crystal & space group & case & functional & remark & result \\
\hline
Ga2O3 & Pbcn, no. 60 & ε = +2% along [001], all other strain components zero & r2SCAN+rVV10 & - & strain energy 4.465 meV atom⁻¹; uniaxial stress σ (positive in tension) 7.414 GPa \\
Ta & Im-3m & +2% uniaxial strain along [001], other dimensions held & EAM (force field) & - & strain energy 6.514 meV atom⁻¹; uniaxial stress σ (positive in tension) 6.245 GPa \\
ZrCo6Si6 & P6/mmm & +3.38% shear strain between [1-100] and [0001] & MACE-MPA-0 (machine-learned potential) & - & strain energy 3.893 meV atom⁻¹; shearing stress (τ) 3.063 GPa \\
zinc-blende CdSe & F-43m, no. 216 & -3% axial strain in the [110] direction & N12 & - & strain energy 4.241 meV atom⁻¹; uniaxial stress σ (positive in tension) -1.462 GPa \\
Pu3Sn & P4mm, no. 99 & +1.5% biaxial strain in (100), no Poisson relaxation & PBEsol & doubtful & strain energy 4.833 meV atom⁻¹ \\
Te3Ti & P4/mmm, no. 123 & +2% biaxial strain in (110), no Poisson relaxation & PBEsol & doubtful & strain energy 9.966 meV atom⁻¹ \\
Si6GeCSn4 & C2 & +2.4% biaxial strain in the (001) plane & PET-MAD-S 1.6 (machine-learned potential) & - & strain energy 9.300 meV atom⁻¹; average in-plane normal stress (+ tensile, − compressive) 2.670 GPa \\
cubic CdS & F-43m, no. 216 & +1% axial strain in the [001] direction & LDA & - & strain energy 0.227 meV atom⁻¹; uniaxial stress σ (positive in tension) 0.301 GPa \\
Nb & - & [110], [001] shear strain component = +3.6% & PET-OMat-S (machine-learned potential) & - & strain energy -0.433 meV atom⁻¹; shearing stress (τ) -0.135 GPa \\
half-Heusler GeNiZr & F-43m, no. 216 & biaxial ε∥ = +3%, (001) plane & r2SCAN & - & strain energy 25.66 meV atom⁻¹; average in-plane normal stress (+ tensile, − compressive) 7.907 GPa \\
FeNiPd2 & P4/mmm, no. 123 & biaxial ε∥ = +1%, (001) plane & EAM (force field) & - & strain energy 0.862 meV atom⁻¹; average in-plane normal stress (+ tensile, − compressive) 0.962 GPa \\
Ga5Mn2 & P4/mbm, no. 127 & biaxial ε∥ = -3%, (001) plane & PBEsol & doubtful & strain energy 25.57 meV atom⁻¹ \\
HfO8TiZr2 & P-42m, no. 111 & biaxial ε∥ = +1%, (100) plane & optPBE-vdW & - & strain energy 2.543 meV atom⁻¹; average in-plane normal stress (+ tensile, − compressive) 3.888 GPa \\
Mg2N4SiSn & I-4, no. 82 & -1% axial strain in the [001] direction & PBEsol & - & strain energy 0.312 meV atom⁻¹; uniaxial stress σ (positive in tension) -0.773 GPa \\
α-P2Zn & P43212, no. 96 & [001], [100] shear strain component = +4.5% & LDA & - & strain energy 5.984 meV atom⁻¹; shearing stress (τ) 2.247 GPa \\
BaMgPH & P63mc & -3% biaxial strain in the (0001) plane & WC & - & strain energy 14.15 meV atom⁻¹; average in-plane normal stress (+ tensile, − compressive) -3.479 GPa \\